Calculated properties

formula  space group  theory  result
BaHfSiO5  C2/c, #15  OFR2  cell volume 447.8 Å³; number of atoms in the cell 32
BeBrCl  Ima2  PBE+D3(BJ)  cell volume (Z = 4) 293.2 Å³
Ni7Fe10O24  P-1  DFT (r2SCAN)  cell volume (41 atoms) 418.6 Å³
Cd3Hg2Zn3S8  P3m1, #156  Stillinger-Weber (force field)  cell volume 365.8 Å³; number of formula units Z 1
Ba3ZrTi2O9  P4/mmm, #123  PET-OMat-S (machine-learned potential)  cell volume (Z = 1) 207.7 Å³
PdPtSi  P-62m, #189  DFT (r2SCAN)  cell volume (9 atoms) 129.7 Å³; volume per atom 14.41 Å³
β-Ti2Se  -  DFT (r2SCAN)  cell volume (Z = 12) 583.9 Å³; volume per atom 16.22 Å³
Nb3V3Ga2  R32  DFT (PBE)  cell volume (hexagonal axes, Z = 3) 374.9 Å³; volume per atom 15.62 Å³
LiAuH2S2  Pm, #6  DFT (PBEsol)  cell volume (6 atoms) 93.67 Å³
CeTiGe  P4/nmm  MACE-MPA-0 (machine-learned potential)  cell volume (Z = 2) 130.5 Å³
Ba2TiRuO6  Pmm2, #25  DFT (PBEsol)  cell volume 125.9 Å³; number of formula units Z 1
SrCrFeP2  I-4m2  PET-OMat-S (machine-learned potential)  cell volume 175.0 Å³; number of formula units Z 2; volume per atom 17.50 Å³
Ru5Ni3  P3m1  DFT (r2SCAN)  cell volume 100.5 Å³; number of atoms in the cell 8; volume per atom 12.56 Å³
Ta3Sb(PO4)6  R3, #146  DFT (r2SCAN)  cell volume (hexagonal axes) 1476 Å³; number of atoms in the cell 102
AlP  P-6m2, #187  MACE-MPA-0 (machine-learned potential)  cell volume 32.82 Å³; number of formula units Z 1
NaLuS2  I41/amd, #141  PET-OMAD-S+D3(BJ) (machine-learned potential)  cell volume (Z = 4) 317.8 Å³
Na2Ga2Te3  C2/m, #12  DFT (r2SCAN)  cell volume (Z = 4) 840.0 Å³
LaYO3  P63/mmc, #194  vdW-DF3-opt2  cell volume 165.7 Å³; number of atoms in the cell 10
LuYCu2S4  P3m1, #156  DFT (r2SCAN)  cell volume (Z = 1) 158.5 Å³; volume per atom 19.81 Å³
InAl4Sb5  Imm2, #44  HSEsol  cell volume 593.8 Å³; number of formula units Z 2
MgScCu4  F-43m, #216  r2SCAN+SOC  cell volume 343.2 Å³; number of formula units Z 4
In4BrSe2S  Cm, #8  DFT (PBE)  cell volume 478.0 Å³; number of atoms in the cell 16
LiPt  P-6m2, #187  DFT (r2SCAN)  cell volume 27.20 Å³; number of formula units Z 1; volume per atom 13.60 Å³
cotunnite-type CaH2  -  SCAN+rVV10  cell volume (Z = 4) 140.4 Å³